r2SCAN+rVV10 predicts that monoclinic K₃CeCu₂Cl₉ [C2/m] has a K 3p electron count per atom (filled states) of 6.0, a mean energy of the filled potassium 3p states measured from the Fermi level of -13.76 eV, a Ce 5d electron count per atom (filled states) of 1.8, a Ce 4f electron count per atom (filled states) of 1.4 and a Cu 3d electron count per atom (filled states) of 9.6.

r2SCAN+SOC predicts that monoclinic C₆H₇IO₃ [P2₁] has an electronic band gap at the r2SCAN+SOC level of 2.72 eV.

r2SCAN predicts that non-crystalline aluminum germanium strontium oxide (Al₀.₅₃Ge₀.₃₆Sr₀.₁₁O₁.₆₂₅) (remark: a learned potential made the glass) has a static relative permittivity ε_r of 9.251.

r2SCAN predicts that monoclinic LaY₂Co₂ [C2/c] has a magnetization M of 0.00 μ_B/atom.

r2SCAN+rVV10 predicts that Rb2ThCl4F2 [C2/m] has a mean Bader basin volume V_Bader of Rb of 27.6 Å^3, a mean Bader basin volume V_Bader of Th of 19.6 Å^3, a mean Bader basin volume V_Bader of Cl of 33.1 Å^3 and a mean Bader basin volume V_Bader of F of 18.2 Å^3.

r2SCAN predicts that trigonal ordered SrCd₀.₅Zn₀.₅OS [P3m1] has a strontium phonon band centre of 133 1/cm, a cadmium phonon band centre of 109 1/cm, a zinc phonon band centre of 148 1/cm, an oxygen phonon band centre of 375 1/cm and a sulfur phonon band centre of 225 1/cm.

r2SCAN+rVV10 with HSE06 band edges gives barium hexafluoronickelate(IV) (11-20) [R-3m]/LaSb₅O₁₂ (10-11) [R-3m] a valence band offset ΔE_v (positive if lower in LaSb₅O₁₂) of -1.40 eV and a conduction band offset ΔE_c (positive if lower in LaSb₅O₁₂) of -2.13 eV.

r2SCAN predicts that tetragonal ordered Hf₀.₅Ti₀.₅PdCuAl [P-4m2] has a bulk modulus B of 160 GPa.

GAM predicts that B substituting for Zn (site 2 of 2) in CdZn2Te3 [C2221] (1 in 8) (remark: doubtful: it includes the strain energy of another functional's geometry) has a substitutional energy of 3.56 eV.

r2SCAN+rVV10 with HSE06 band edges predicts that Va_Te in monoclinic Ca₅MgTe₆ [C2/m] (site 4i at 0.26 0 0.74) (remark: further charges may be stable) has an E(2+/+) - E_VBM of 1.26 eV, an E_CBM - E(2+/+) of 1.12 eV, an E(+/0) - E_VBM of 1.72 eV and an E_CBM - E(+/0) of 0.65 eV.

r2SCAN+rVV10 gives Fe(110) on N-ended TaN(0001) (tungsten carbide structure) a work of interfacial separation per unit area of 4.89 J/m², an effective work of adhesion min(W_sep, 2γ_metal) of 4.89 J/m², a Young–Dupré contact angle of 43.8 ° and an interfacial separation of 1.53 angstrom.

r2SCAN with HSE06 band edges gives Ti vacancy in Ti2Pt2SnSi [Pm] (site 1b at 0.63 0.5 0.88) a ZPL position for hole capture by a center of charge -4 of 0.77 eV, a relaxation energy for hole capture in charge state -4 of 0.03 eV, a peak photon energy emitted if hole capture by the -4 charge state is radiative of 0.73 eV and a free-to-bound emission linewidth at 300 K (hole capture in charge state -4) of 0.10 eV.

r2SCAN gives rhombohedral TaNb₂Co₉ [R-3m] a formation energy of -0.04 eV atom⁻¹.

r2SCAN predicts that triclinic Ba₂WN₃ [P-1] has a principal component of the electric field gradient at the tungsten site of -22.1 ×10²¹ V/m² and an asymmetry parameter η of the W EFG tensor of 0.73.

GW (G₀W₀@r2SCAN) gives GaAlPAs [Pmm2] (+1.5% biaxial strain in the (100) plane) a computed minimum direct band gap of 2.245 eV.

PBEsol+DMFT gives FeCo3Au3 [Cm] a maximum long-time d-shell magnetic moment in the paramagnetic phase of 2.487 μB and an instantaneous d-shell moment (maximum over sites) of 2.732 μB.

r2SCAN predicts that hexagonal CaAgBi [P6₃mc] has a magnetization M of 0.00 μ_B/atom.

r2SCAN predicts that orthorhombic Li₂O₂ (lithium peroxide) [Cmce] has a distance between nearest oxygen atoms of 1.50 angstrom and a NN Li–O separation of 1.96 angstrom.

r2SCAN with HSE06 band edges predicts that Va_W in triclinic Li₄WO₅ [P-1] has a no. of unpaired e⁻ (charge +1) of 1, a no. of unpaired e⁻ (charge 0) of 0.00, a no. of unpaired e⁻ (charge -1) of 1, a no. of unpaired e⁻ (charge -2) of 0.00 and a no. of unpaired e⁻ (charge -4) of 2.

PET-OMat-S (machine-learned potential) gives trigonal SrMgZn₂Si₂ [P-3m1] an elastic tensor component C44 of 18.30 GPa, a Poisson's ratio (Voigt–Reuss–Hill average) of 0.299, a speed of sound (longitudinal, polycrystalline) of 4.554 km/s, a transverse acoustic velocity v_T in polycrystalline form of 2.439 km/s and a Θ_D (elastic) of 296.9 K.

r2SCAN gives monoclinic YBC [C2/m] a principal component of the electric field gradient at the carbon site of -2.99 ×10²¹ V/m² and an asymmetry parameter η of the C EFG tensor of 0.05.

r2SCAN predicts that rhombohedral Ca₃Au₄Bi [R-3m] has an elastic stiffness constant C11 of 85.7 GPa, an elastic stiffness constant C12 of 50.0 GPa, an elastic stiffness constant C13 of 37.8 GPa, an elastic stiffness constant C33 of 84.5 GPa, an elastic stiffness constant C44 of 17.0 GPa and an elastic stiffness constant C14 of -5.9 GPa.

HSE06 predicts that interstitial Cu in amorphous Ta2O5 (mean over sites) (remark: this method failed its lab check; a learned potential made the glass; only 1 of 6 sites gave a value) has an Anderson effective correlation energy U for the +1 charge state of 2.41 eV and an Anderson effective correlation energy U for the 0 charge state of -0.42 eV.

r2SCAN gives tetragonal SrRhBN [P4/nmm] an elastic stiffness constant C11 of 195 GPa, an elastic stiffness constant C12 of 131 GPa, an elastic stiffness constant C13 of 71.5 GPa, an elastic stiffness constant C33 of 227 GPa, an elastic stiffness constant C44 of 53.3 GPa and an elastic stiffness constant C66 of 111 GPa.